- L21 Co2TiGa: r2SCAN, harmonic upper-to-lower edge frequency ratio of the lowest phonon band gap (r2SCAN, 1 if no gap) 1.03, zero-point vibrational energy (ZPVE) from the r2SCAN meta-GGA 40.5 meV atom⁻¹, vibrational entropy S_vib at 298 K (r2SCAN) 103.6 J/(mol K)
- ZrP2O6 [R-3, No. 148]: r2SCAN, harmonic upper-to-lower edge frequency ratio of the lowest phonon band gap (r2SCAN, 1 if no gap) 1.08, zero-point vibrational energy (ZPVE) from the r2SCAN meta-GGA 89.9 meV atom⁻¹, vibrational entropy S_vib at 298 K (r2SCAN) 154.8 J/(mol K), r²SCAN-calculated harmonic lattice heat capacity Cv at 298 K 148.5 J/(mol K)
- AgInS2 [R-3m], element: Ag: r2SCAN, harmonic upper-to-lower edge frequency ratio of the lowest phonon band gap (r2SCAN, 1 if no gap) 1, zero-point vibrational energy (ZPVE) from the r2SCAN meta-GGA 27.4 meV atom⁻¹, vibrational entropy S_vib at 298 K (r2SCAN) 154.0 J/(mol K), r2SCAN Ag-projected mean phonon frequency ⟨ω⟩ 64 1/cm, average force constant of the Ag atoms from the r2SCAN meta-GGA 29 N/m, single-axis r.m.s. atomic displacement √⟨u²⟩ of Ag at T = 0 K (r2SCAN meta-GGA) 0.0521 Å
- Th(BH4)4 [I-42m]: r2SCAN+rVV10, harmonic upper-to-lower edge frequency ratio of the lowest phonon band gap (r2SCAN, 1 if no gap) 1.22, zero-point vibrational energy (ZPVE) from the r2SCAN meta-GGA 212.0 meV atom⁻¹, vibrational entropy S_vib at 298 K (r2SCAN) 164 J/(mol K), r²SCAN-calculated harmonic lattice heat capacity Cv at 298 K 187 J/(mol K)
- TlRhSn2S6 [C2/m, No. 12]: r2SCAN+rVV10, harmonic upper-to-lower edge frequency ratio of the lowest phonon band gap (r2SCAN, 1 if no gap) 1.03, zero-point vibrational energy (ZPVE) from the r2SCAN meta-GGA 38.8 meV atom⁻¹, vibrational entropy S_vib at 298 K (r2SCAN) 311 J/(mol K)
- LuIr2BeB [I4mm], element: Ir: r2SCAN, harmonic upper-to-lower edge frequency ratio of the lowest phonon band gap (r2SCAN, 1 if no gap) 1.63, zero-point vibrational energy (ZPVE) from the r2SCAN meta-GGA 50.7 meV atom⁻¹, vibrational entropy S_vib at 298 K (r2SCAN) 136.0 J/(mol K), r2SCAN Ir-projected mean phonon frequency ⟨ω⟩ 145 1/cm, average force constant of the Ir atoms from the r2SCAN meta-GGA 286 N/m, single-axis r.m.s. atomic displacement √⟨u²⟩ of Ir at T = 0 K (r2SCAN meta-GGA) 0.0266 Å
- Ni3Sb [Pmmn, No. 59]: r2SCAN, harmonic upper-to-lower edge frequency ratio of the lowest phonon band gap (r2SCAN, 1 if no gap) 1, zero-point vibrational energy (ZPVE) from the r2SCAN meta-GGA 30.6 meV atom⁻¹, vibrational entropy S_vib at 298 K (r2SCAN) 131.6 J/(mol K)
- sphalerite ZnSe: r2SCAN, harmonic upper-to-lower edge frequency ratio of the lowest phonon band gap (r2SCAN, 1 if no gap) 1, zero-point vibrational energy (ZPVE) from the r2SCAN meta-GGA 28.7 meV atom⁻¹, vibrational entropy S_vib at 298 K (r2SCAN) 72.0 J/(mol K); vs measured: standard entropy 71.1 J/(mol K) (cubic, 298 K)
- Ca4SiO6 [R-3c], element: Ca: r2SCAN, harmonic upper-to-lower edge frequency ratio of the lowest phonon band gap (r2SCAN, 1 if no gap) 1, zero-point vibrational energy (ZPVE) from the r2SCAN meta-GGA 67.2 meV atom⁻¹, vibrational entropy S_vib at 298 K (r2SCAN) 190 J/(mol K), r2SCAN Ca-projected mean phonon frequency ⟨ω⟩ 237 1/cm, average force constant of the Ca atoms from the r2SCAN meta-GGA 157 N/m, single-axis r.m.s. atomic displacement √⟨u²⟩ of Ca at T = 0 K (r2SCAN meta-GGA) 0.0457 Å
- CsCl-type LiPd [Pm-3m]: r2SCAN, harmonic upper-to-lower edge frequency ratio of the lowest phonon band gap (r2SCAN, 1 if no gap) 2.63, zero-point vibrational energy (ZPVE) from the r2SCAN meta-GGA 45.2 meV atom⁻¹, vibrational entropy S_vib at 298 K (r2SCAN) 58.0 J/(mol K)
- HfSiTe [P4/nmm, No. 129]: r2SCAN+rVV10, harmonic upper-to-lower edge frequency ratio of the lowest phonon band gap (r2SCAN, 1 if no gap) 1.11, zero-point vibrational energy (ZPVE) from the r2SCAN meta-GGA 33.4 meV atom⁻¹, vibrational entropy S_vib at 298 K (r2SCAN) 98.1 J/(mol K)
- NaAcPo2 [R-3m], element: Na: r2SCAN, harmonic upper-to-lower edge frequency ratio of the lowest phonon band gap (r2SCAN, 1 if no gap) 1, zero-point vibrational energy (ZPVE) from the r2SCAN meta-GGA 14.2 meV atom⁻¹, vibrational entropy S_vib at 298 K (r2SCAN) 209.2 J/(mol K), r2SCAN Na-projected mean phonon frequency ⟨ω⟩ 107 1/cm, average force constant of the Na atoms from the r2SCAN meta-GGA 16 N/m, single-axis r.m.s. atomic displacement √⟨u²⟩ of Na at T = 0 K (r2SCAN meta-GGA) 0.085 Å
- ZrBeB [P63/mmc, No. 194]: r2SCAN, harmonic upper-to-lower edge frequency ratio of the lowest phonon band gap (r2SCAN, 1 if no gap) 1.34, zero-point vibrational energy (ZPVE) from the r2SCAN meta-GGA 76.8 meV atom⁻¹, vibrational entropy S_vib at 298 K (r2SCAN) 45.6 J/(mol K)
- NaZnSb [P63/mmc, No. 194], element: Na: r2SCAN, harmonic upper-to-lower edge frequency ratio of the lowest phonon band gap (r2SCAN, 1 if no gap) 1.09, zero-point vibrational energy (ZPVE) from the r2SCAN meta-GGA 21.8 meV atom⁻¹, vibrational entropy S_vib at 298 K (r2SCAN) 129.6 J/(mol K), r2SCAN Na-projected mean phonon frequency ⟨ω⟩ 112 1/cm, average force constant of the Na atoms from the r2SCAN meta-GGA 18 N/m, single-axis r.m.s. atomic displacement √⟨u²⟩ of Na at T = 0 K (r2SCAN meta-GGA) 0.0835 Å
- SrVHO2 [P4/mmm]: harmonic phonons (r2SCAN, with PBE+U's Born charges) upper-to-lower edge frequency ratio of the lowest phonon band gap (r2SCAN, 1 if no gap) 1.69, maximum phonon frequency (r2SCAN) 1810 1/cm, r2SCAN frequency of the lowest optical mode at Γ (negative values denote imaginary frequencies) 166 1/cm, r²SCAN-calculated harmonic lattice heat capacity Cv at 298 K 88.0 J/(mol K)
- Os2VAl [Fm-3m]: r2SCAN, harmonic upper-to-lower edge frequency ratio of the lowest phonon band gap (r2SCAN, 1 if no gap) 1.05, zero-point vibrational energy (ZPVE) from the r2SCAN meta-GGA 41.9 meV atom⁻¹, vibrational entropy S_vib at 298 K (r2SCAN) 106.4 J/(mol K)
- Si2O3(OH)2 [C2]: r2SCAN+rVV10, harmonic upper-to-lower edge frequency ratio of the lowest phonon band gap (r2SCAN, 1 if no gap) 1.07, zero-point vibrational energy (ZPVE) from the r2SCAN meta-GGA 146.0 meV atom⁻¹, vibrational entropy S_vib at 298 K (r2SCAN) 118.8 J/(mol K)
- LiHoF4 [P4/nbm, No. 125]: r2SCAN+rVV10, harmonic upper-to-lower edge frequency ratio of the lowest phonon band gap (r2SCAN, 1 if no gap) 1, zero-point vibrational energy (ZPVE) from the r2SCAN meta-GGA 54.6 meV atom⁻¹, vibrational entropy S_vib at 298 K (r2SCAN) 130.8 J/(mol K)
- K2NaSb [P42/mmc, No. 131]: r2SCAN+rVV10, harmonic upper-to-lower edge frequency ratio of the lowest phonon band gap (r2SCAN, 1 if no gap) 1, zero-point vibrational energy (ZPVE) from the r2SCAN meta-GGA 18.1 meV atom⁻¹, vibrational entropy S_vib at 298 K (r2SCAN) 188.0 J/(mol K)
- La3SnC [Pm-3m]: r2SCAN, harmonic upper-to-lower edge frequency ratio of the lowest phonon band gap (r2SCAN, 1 if no gap) 1.13, zero-point vibrational energy (ZPVE) from the r2SCAN meta-GGA 23.5 meV atom⁻¹, vibrational entropy S_vib at 298 K (r2SCAN) 216.5 J/(mol K)
- Ti(SCN)2Cl2 [P-1]: r2SCAN+D4, harmonic upper-to-lower edge frequency ratio of the lowest phonon band gap (r2SCAN, 1 if no gap) 1.12, zero-point vibrational energy (ZPVE) from the r2SCAN meta-GGA 77.3 meV atom⁻¹, vibrational entropy S_vib at 298 K (r2SCAN) 242.1 J/(mol K)
- HoAl2 [Fd-3m], element: Al: r2SCAN, harmonic upper-to-lower edge frequency ratio of the lowest phonon band gap (r2SCAN, 1 if no gap) 1.42, zero-point vibrational energy (ZPVE) from the r2SCAN meta-GGA 37.2 meV atom⁻¹, vibrational entropy S_vib at 298 K (r2SCAN) 89.1 J/(mol K), r2SCAN Al-projected mean phonon frequency ⟨ω⟩ 248 1/cm, average force constant of the Al atoms from the r2SCAN meta-GGA 104 N/m, single-axis r.m.s. atomic displacement √⟨u²⟩ of Al at T = 0 K (r2SCAN meta-GGA) 0.0522 Å
- InPS4 [I-4, No. 82]: r2SCAN+rVV10, harmonic upper-to-lower edge frequency ratio of the lowest phonon band gap (r2SCAN, 1 if no gap) 1.16, zero-point vibrational energy (ZPVE) from the r2SCAN meta-GGA 47.4 meV atom⁻¹, vibrational entropy S_vib at 298 K (r2SCAN) 171.0 J/(mol K)
- Rb3Mo7S14F3 [P-1, No. 2]: r2SCAN+rVV10, harmonic upper-to-lower edge frequency ratio of the lowest phonon band gap (r2SCAN, 1 if no gap) 1.15, zero-point vibrational energy (ZPVE) from the r2SCAN meta-GGA 47.8 meV atom⁻¹, vibrational entropy S_vib at 298 K (r2SCAN) 697 J/(mol K)